formula; symmetry; case; experiment; method; remark; result
L21 AlHfCo₂; -; -; -; r2SCAN; -; "reflectance trough wavelength 550 nm; dip reflectance 43 %"
wurtzite gallium nitride; -; +3% biaxial strain in the (11-20) plane; "GaN (P63mc): thermal conductivity 2 W/(cm K) (single crystal, 1e+18 carriers per cm³, in the basal plane, 298 K, n-type, laser flash), thermal conductivity 2 W/(cm K) (single crystal, 1e+18 carriers per cm³, along c, 298 K, n-type, laser flash); unstrained GaN (P63mc): electronic permittivity 5.5; unstrained GaN (wurtzite, P63mc): thermal conductivity 2.3 W/(cm K)"; r2SCAN; -; "lowest optical-branch frequency at the BZ center (negative for an imaginary mode) 140.9 cm-1; average electronic part of the relative permittivity 5.686; directionally averaged lattice thermal conductivity κ_L at 300 K 152.2 W/mK; κ_ph(300 K) perpendicular to the c axis 158.1 W/mK; κ_L,c(300 K) 140.5 W/mK; orientation-averaged phonon thermal conductivity at 300 K for isotopically pure material 195.7 W/mK"
NaGaOS; Cmc21; -; -; r²SCAN+rVV10; -; volume per atom 16.8 A^3/atom
BiCa₂I; R-3m; -; -; r²SCAN+rVV10; -; net spin moment 0.00 Bohr magnetons per atom
Mg2ZnO3; P-3m1; holes; -; HSE06+SOC; -; "Seebeck coefficient S at T = 300 K and doping concentration 1e+18 cm⁻³ 678 μV K⁻¹; Seebeck coefficient S at T = 300 K and doping concentration 1e+19 cm⁻³ 480 μV K⁻¹; Seebeck coefficient S at T = 300 K and doping concentration 1e+20 cm⁻³ 285 μV K⁻¹; Seebeck coefficient S at T = 300 K and doping concentration 1e+21 cm⁻³ 122 μV K⁻¹"
FeSr₂TeO₆; P-1; -; -; r²SCAN+U; -; "C11 217 GPa; C12 87.4 GPa; C13 99.3 GPa; C22 221 GPa; C23 94.3 GPa; C33 230 GPa"
a-(HfO₂)₀.₅₇₅(Y₂O₃)₀.₁₄₉(SiO₂)₀.₂₇₆; -; -; -; r²SCAN+rVV10; a learned potential made the glass; "Cahill minimum lattice thermal conductivity at 300 K 0.92 W/mK; Cahill minimum lattice thermal conductivity κ_min at high temperature 1.0 W/mK; compressional wave velocity 4.87 km/s; v_T 2.59 km/s"
MgWO4; P21/c; -; -; PBEsol; doubtful; reciprocal of the direction-averaged inverse hole effective mass 3.508 m_e
BaSnN2; I-42d; -; -; r2SCAN; -; electron band mass 0.34 m_e
bridgmanite (magnesium metasilicate); -; interstitial H; -; DD-RSH-CAM; -; "transition level (-/+) above E_v 7.36 eV; transition level (-/+) below E_c 2.52 eV"
Ba₃Li₄Sb₄; Immm; -; -; r²SCAN+rVV10; -; calculated energy gap including spin-orbit interaction 0.00 eV
La₂OSe₂; P2₁/c; -; -; r2SCAN; -; "principal component of the electric field gradient at the oxygen site -0.74 ×10²¹ V/m²; (V_xx − V_yy)/V_zz at the O site 0.89; O quadrupolar coupling magnitude 0.457 MHz; highest zero-field quadrupole resonance frequency of the O nuclei 0.123 MHz"
ReVB₂; Amm2; -; -; r2SCAN; -; E_f -0.62 eV atom⁻¹
Rh₃BaSi₆; Cmcm; -; -; r2SCAN; -; "lightness (L*) 74; CIELAB red-green coordinate a* 1; CIELAB b* 1; colour coordinate C* (CIELAB) 1"
Cu₅Pd₆Fe; Cmmm; -; -; r2SCAN; metallic, and in good metals electrons carry most of the heat; "B/G 3.37; v_l 4.82 km/s; shear sound velocity 2.22 km/s; v_m 2.51 km/s; characteristic Debye temperature Θ 315 K; lower limit of lattice thermal conductivity 0.92 W/mK"
VTaSiC₃; P3m1; -; -; PBEsol; -; lowest optical-branch frequency at the BZ center (negative for an imaginary mode) 88.18 cm-1
zinc blende boron phosphide; F-43m; -; -; r2SCAN; signs depend on the cell's orientation; nonlinear optical coefficient d14 -10.3 pm/V
Ca3C3Cl2; Cmcm; (130) surface, ending in Cl over Ca, from the bulk band edges; -; HSE06; -; surface electron affinity 1.75 eV
Na2TaNbO4; P-6m2; temperature: 300; -; r2SCAN; -; lattice thermal conductivity along [001] at 300 K obtained by solving the BTE with r2SCAN force constants 3.93 W/mK
SnGe₅Si₂; R3m; -; -; WC; -; volume per atom 24.1 A^3/atom
VSe₅; Cmcm; -; -; r²SCAN+rVV10; -; theoretical density 5.17 g/cm3
Rh₂HfLa; P4/mmm; -; -; PBEsol; -; "elastic stiffness constant C13 106.0 GPa; elastic stiffness constant C33 207.6 GPa; elastic stiffness constant C44 22.48 GPa; Poisson's ratio from the Hill-averaged bulk and shear moduli 0.386; polycrystalline longitudinal sound velocity 3.948 km/s; transverse elastic wave velocity in the polycrystal 1.699 km/s"
amorphous Ga25Ag5Te70; -; -; -; r²SCAN with HSE06's shift; "a learned potential made the glass; this method failed a lab check: Tauc gap, between like materials"; calculated Tauc gap 0.732 eV
AgSm₃SiS₇; P6₃; -; -; r2SCAN; signs depend on the cell's orientation; "piezoelectric charge coefficient d14 4.5 pC/N; piezoelectric charge coefficient d15 7.6 pC/N; piezoelectric charge coefficient d31 5.8 pC/N; piezoelectric charge coefficient d33 -11.1 pC/N"